Within r2SCAN, La$_{4}$Rh$_{7}$P$_{6}$ in No. 229 is found to have a formation energy relative to the convex hull of 208 meV per atom, a cohesive energy of 5.44 eV atom⁻¹, a total DOS at the Fermi energy of 0.50 per eV per atom, a bare Sommerfeld coefficient of 20.1 mJ/(mol K²) and a mass per unit volume of 8.04 g/cm^3.
Y$_{2}$PtAg$_{3}$ in No. 25 was studied in r2SCAN, where its formation energy relative to the convex hull equals 127 meV per atom, its cohesive energy equals 4.25 eV atom⁻¹, its total DOS at the Fermi energy equals 0.63 per eV per atom, its bare Sommerfeld coefficient equals 8.82 mJ/(mol K²), its mass per unit volume equals 8.89 g/cm^3 and its DFT+SOC formation energy equals -0.489 eV atom⁻¹.
Within r2SCAN, NiSbAs in No. 31 is found to have a formation energy relative to the convex hull of 16 meV per atom, a cohesive energy of 3.58 eV atom⁻¹, a total DOS at the Fermi energy of 0.42 per eV per atom, a bare Sommerfeld coefficient of 2.94 mJ/(mol K²), a mass per unit volume of 7.58 g/cm^3 and a DFT+SOC formation energy of -0.218 eV atom⁻¹.
SrMg3Ga in P21/m was studied in r2SCAN, where its formation energy relative to the convex hull equals 26 meV per atom, its cohesive energy equals 2.16 eV atom⁻¹, its total DOS at the Fermi energy equals 0.47 per eV per atom, its bare Sommerfeld coefficient equals 5.55 mJ/(mol K²) and its mass per unit volume equals 2.90 g/cm^3.
Ba2RhIn in Amm2 was studied in r2SCAN, where its formation energy relative to the convex hull equals 60 meV per atom, its cohesive energy equals 3.35 eV atom⁻¹, its total DOS at the Fermi energy equals 0.49 per eV per atom, its bare Sommerfeld coefficient equals 4.64 mJ/(mol K²) and its mass per unit volume equals 5.63 g/cm^3.
Within r2SCAN, YPtCu in No. 187 is found to have a formation energy relative to the convex hull of 98 meV per atom, a cohesive energy of 5.37 eV atom⁻¹, a total DOS at the Fermi energy of 0.57 per eV per atom, a bare Sommerfeld coefficient of 4.05 mJ/(mol K²), a mass per unit volume of 10 g/cm^3 and a DFT+SOC formation energy of -0.783 eV atom⁻¹.
Nb$_{2}$MoO$_{6}$ in No. 13 was studied in r²SCAN+U, where its C$_{v}$(50 K) equals 18.9 J/(mol K), its C$_{v}$(100 K) equals 61.2 J/(mol K), its C$_{v}$(200 K) equals 132.3 J/(mol K), its C$_{v}$(298 K) equals 170.1 J/(mol K), its C$_{v}$(600 K) equals 207.9 J/(mol K) and its C$_{v}$(1000 K) equals 217.8 J/(mol K).
amorphous LiNbO$_{3}$ was studied in r²SCAN+rVV10 (remark: a learned potential made the glass), where its vibrational entropy at 300 K equals 2.25 k_B per atom and its zero-point vibrational energy equals 71.9 meV per atom.
Within PBEsol+DMFT, CuNb$_{2}$S$_{5}$O in No. 1 is found to have a linear specific heat coefficient γ of 7.119 mJ/(mol K²).
Within r2SCAN, SrAg$_{2}$Zn in No. 62 is found to have a formation energy relative to the convex hull of 30 meV per atom, a cohesive energy of 2.48 eV atom⁻¹, a total DOS at the Fermi energy of 0.45 per eV per atom, a bare Sommerfeld coefficient of 4.28 mJ/(mol K²) and a mass per unit volume of 6.85 g/cm^3.
Within PBEsol+DMFT, RuNi$_{5}$Cu$_{2}$ in No. 71 is found to have a linear specific heat coefficient γ of 39.168 mJ/(mol K²).
Within r2SCAN, Sc$_{3}$CrAl$_{3}$Si$_{2}$ in No. 189 is found to have a formation energy relative to the convex hull of 25 meV per atom, a cohesive energy of 4.55 eV atom⁻¹, a total DOS at the Fermi energy of 0.30 per eV per atom, a bare Sommerfeld coefficient of 6.39 mJ/(mol K²) and a mass per unit volume of 3.47 g/cm^3.
Within r2SCAN, rocksalt TaC in No. 225 is found to have a C$_{v}$(50 K) of 8.8 J/(mol K), a C$_{v}$(100 K) of 18.8 J/(mol K), a C$_{v}$(200 K) of 29.2 J/(mol K), a C$_{v}$(298 K) of 36.8 J/(mol K), a C$_{v}$(600 K) of 45.6 J/(mol K) and a C$_{v}$(1000 K) of 48.2 J/(mol K). In the lab, it shows a heat capacity of 36.74 J/(mol K) (298.16 K).
Within r²SCAN, quasi-harmonic to first order, at constant pressure, with the electrons' part, if any, MnGa2S4 in I-4 is found to have a r2SCAN-calculated heat capacity Cp at 300 K of 156.8 J/(mol K).
In4P2AsSb in I-4 was studied in PET-OMAD-S (machine-learned potential), where its wavenumber of the lowest-lying optical phonon at the Brillouin zone centre (negative if imaginary) equals 51.37 cm⁻¹, its mean linear thermal expansivity at 300 K equals 5.409 ppm/°C, its Grüneisen coefficient at a temperature of 300 K equals 0.630, its isobaric heat capacity at 300 K equals 187.44 J/(mol K) and its standard entropy at 298.15 K equals 296.16 J/(mol K).
Within r2SCAN, CrMnNi$_{2}$ in No. 139 is found to have a formation energy relative to the convex hull of 20 meV per atom, a cohesive energy of 4.16 eV atom⁻¹, a total DOS at the Fermi energy of 0.71 per eV per atom, a bare Sommerfeld coefficient of 6.68 mJ/(mol K²) and a mass per unit volume of 7.94 g/cm^3.
Within r²SCAN+U+rVV10, Rb2NiCl6 in Fm-3m is found to have a C$_{v}$(50 K) of 81.0 J/(mol K), a C$_{v}$(100 K) of 145.8 J/(mol K), a C$_{v}$(200 K) of 195.3 J/(mol K), a C$_{v}$(298 K) of 209.7 J/(mol K), a C$_{v}$(600 K) of 220.5 J/(mol K) and a C$_{v}$(1000 K) of 223.2 J/(mol K).
BaRuAs$_{2}$ in No. 166 was studied in PBEsol+DMFT, where its linear specific heat coefficient γ equals 5.792 mJ/(mol K²).
Within r²SCAN+rVV10, AcAlI in No. 164 is found to have a formation energy relative to the convex hull of 0.0 meV per atom, a cohesive energy of 4.12 eV atom⁻¹, a total DOS at the Fermi energy of 0.31 per eV per atom, a bare Sommerfeld coefficient of 2.16 mJ/(mol K²), a mass per unit volume of 5.85 g/cm^3 and a DFT+SOC formation energy of -1.097 eV atom⁻¹.
Within r2SCAN, Y$_{7}$Ni$_{3}$ in No. 186 is found to have a formation energy relative to the convex hull of 27 meV per atom, a cohesive energy of 4.49 eV atom⁻¹, a total DOS at the Fermi energy of 1.20 per eV per atom, a bare Sommerfeld coefficient of 28.3 mJ/(mol K²) and a mass per unit volume of 5.23 g/cm^3.
Ti$_{3}$GaN$_{4}$ in No. 221 was studied in PET-OMAD-S (machine-learned potential), where its mean linear thermal expansivity at 300 K equals 4.927 ppm/°C, its Grüneisen coefficient at a temperature of 300 K equals 1.413, its isobaric heat capacity at 300 K equals 148.56 J/(mol K) and its standard entropy at 298.15 K equals 124.32 J/(mol K).
HfGa$_{2}$ in No. 74 was studied in r2SCAN, where its formation energy relative to the convex hull equals 6 meV per atom, its cohesive energy equals 4.51 eV atom⁻¹, its total DOS at the Fermi energy equals 0.18 per eV per atom, its bare Sommerfeld coefficient equals 1.26 mJ/(mol K²), its mass per unit volume equals 10.34 g/cm^3 and its DFT+SOC formation energy equals -0.495 eV atom⁻¹.
Within r2SCAN, Mn$_{4}$Al$_{13}$Si$_{4}$ in No. 216 is found to have a C$_{v}$(50 K) of 52 J/(mol K), a C$_{v}$(100 K) of 210 J/(mol K), a C$_{v}$(200 K) of 391 J/(mol K), a C$_{v}$(298 K) of 456 J/(mol K), a C$_{v}$(600 K) of 506 J/(mol K) and a C$_{v}$(1000 K) of 517 J/(mol K).
TlBa2OsO6 in C2/m was studied in r2SCAN, where its formation energy relative to the convex hull equals 55 meV per atom, its cohesive energy equals 5.04 eV atom⁻¹, its total DOS at the Fermi energy equals 0.19 per eV per atom, its bare Sommerfeld coefficient equals 4.4 mJ/(mol K²), its mass per unit volume equals 7.58 g/cm^3 and its DFT+SOC formation energy equals -1.896 eV atom⁻¹.